According to r²SCAN+rVV10, Tl2HgNpBr8 in P2/m has a cohesive energy of 2.95 eV/atom, a density of 5.62 g cm⁻³ and an energy of formation including the spin-orbit interaction of -1.077 eV/atom.
According to r²SCAN+rVV10, I₆KLi₂Np in No. 146 has a cohesive energy of 3.19 eV/atom, a density of 4.64 g cm⁻³ and an energy of formation including the spin-orbit interaction of -1.376 eV/atom.
According to r2SCAN, F₁₁PuZr₂ in No. 72 has a cohesive energy of 5.79 eV/atom, a density of 4.87 g cm⁻³ and an energy of formation including the spin-orbit interaction of -4.044 eV/atom.